When a freestanding sheet of rhombohedral graphite (C) [#166] (5 layers thick) is calculated with LDA, the cleaving energy is 0.12 J/m2.
We ran LDA on a sheet of MoSeTe [R3m] (1 layer) and found that its cleaving energy is 0.26 J/m2.
When a freestanding sheet of 4H-SnS<sub>2</sub> (4 layers thick) is calculated with PBE+D3, the cleaving energy is 0.34 J/m2.
We ran MACE-MPA-0+D3(BJ) (machine-learned potential) on a sheet of MoSSe [Cm] (3 layers) and found that its cleaving energy is 0.56 J/m2.
When a freestanding sheet of rhombohedral Bi<sub>2</sub>Te<sub>3</sub> [#166] (2 layers thick) is calculated with PET-OMAD-S+D3(BJ) (machine-learned potential), the cleaving energy is 0.71 J/m2.
We ran PBE+D3(BJ) on a freestanding sheet of rhombohedral YCl [#166] (1 layer thick) and found that its cleaving energy is 0.24 J/m2.
When a sheet of SnGeSe4 [P2/m] (1 layer) is calculated with PBE+D3(BJ), the cleaving energy is 0.38 J/m2.
When a freestanding sheet of hexagonal BiTeCl [#186] (1 layer thick) is calculated with PBE+D3(BJ), the cleaving energy is 0.30 J/m2.
When a freestanding sheet of rhombohedral BiSbBr<sub>6</sub> [#146] (3 layers thick) is calculated with PBE+D3(BJ), the cleaving energy is 0.19 J/m2.
We ran LDA on a freestanding sheet of beta-HfNBr (1 layer thick) and found that its cleaving energy is 0.16 J/m2.
We ran MACE-MPA-0+D3(BJ) (machine-learned potential) on a freestanding sheet of rhombohedral CaAsTe<sub>3</sub> [#148] (1 layer thick) and found that its cleaving energy is 0.38 J/m2.
We ran PBE+D3 on a freestanding sheet of monoclinic As<sub>2</sub>Se<sub>3</sub> [#14] (3 layers thick) and found that its cleaving energy is 0.38 J/m2.